DFT results

r²SCAN run on RbIF4 in C2/c finished: quadrupole coupling size (I) = 3682 MHz, highest NQR line (I) = 1104 MHz
r²SCAN run on Au3Ca2Si in Pmm2, no. 25 finished: unscreened plasma energy of free electrons = 5.06 eV, least unscreened plasma energy over polarisations = 4.76 eV, lowest plasmon = 11.01 eV, plasmonic quality −ε1/ε2 at 633 nm = 0.28, sunlight absorbed by an opaque piece = 38 %, daylight through a 10 nm film = 35 %